Calculated properties

cubic Y2O3 [Ia-3], Si on Y's site / HSE06 / metastable (+1/0) charge transition level above the VBM 4.95 eV / metastable (+1/0) charge transition level below the CBM 0.71 eV / metastable (0/-1) charge transition level above the VBM 4.36 eV / metastable (0/-1) charge transition level below the CBM 1.30 eV
h-BN [P63/mmc], interstitial H next to interstitial H / HSE06 (remark: H_i–H_i(+2) is lower with its parts further apart) / metastable (+2/+1) charge transition level above the VBM 2.06 eV / metastable (+2/+1) charge transition level below the CBM 3.49 eV
zinc-blende gallium arsenide, vacancy–indium complex (V_As–In_Ga) / r²SCAN / metastable (+1/0) charge transition level above the VBM 0.55 eV / metastable (0/-1) charge transition level above the VBM 0.67 eV